First-principles data

[r²SCAN with HSE06 band edges] Li2HfF6 (P-31m), Mg on Li's site (remark: further charges may be stable): zero-phonon transition energy for hole capture by the q = 0 defect = 7.85 eV, d_FC (hole capture, initial charge state 0) = 1.56 eV, mean energy of the phonons coupled to hole capture by a centre of charge 0 = 67 meV, lower bound on the electron–phonon coupling strength (Huang–Rhys S) for hole capture at defect charge 0 = 23.1, crossing-point barrier for nonradiative multiphonon hole capture by the center in charge state 0 = 6.35 eV, emission peak energy for radiative hole capture in charge state 0 = 6.29 eV
[r²SCAN with HSE06 band edges] NiCa₄O₆ (R3̄c, no. 167), O self-interstitial (remark: further charges may be stable): 0–0 transition energy for electron capture starting from charge state +1 = 2.46 eV, Franck–Condon relaxation energy on electron trapping by the +1 charge state = 1.18 eV, vertical emission energy for radiative electron capture by the +1 state = 1.28 eV, 300 K emission peak width (FWHM) for capture of a CBM electron by the +1 charge state = 0.64 eV
[r²SCAN with HSE06 band edges] LiBO2 (I-42d), Si on B's site: zero-phonon transition energy for hole capture by the q = 0 defect = 7.30 eV, d_FC (hole capture, initial charge state 0) = 2.95 eV, mean energy of the phonons coupled to hole capture by a centre of charge 0 = 83 meV, lower bound on the electron–phonon coupling strength (Huang–Rhys S) for hole capture at defect charge 0 = 35.6, crossing-point barrier for nonradiative multiphonon hole capture by the center in charge state 0 = 1.60 eV, emission peak energy for radiative hole capture in charge state 0 = 4.35 eV
[r²SCAN with HSE06 band edges] HfK₂H₆ (P6̄2m, no. 189), Ta at the Hf position: zero-phonon transition energy for hole capture by the q = 0 defect = 3.97 eV, d_FC (hole capture, initial charge state 0) = 0.35 eV, mean energy of the phonons coupled to hole capture by a centre of charge 0 = 138 meV, crossing-point barrier for nonradiative multiphonon hole capture by the center in charge state 0 = 9.43 eV, emission peak energy for radiative hole capture in charge state 0 = 3.62 eV, emission FWHM at 300 K for hole capture in charge state 0 = 0.52 eV